lime (CaO) was studied in G0W0 from r2SCAN, where its calculated E_g,dir − E_g (G0W0, no excitonic effects) equals 0.45 eV.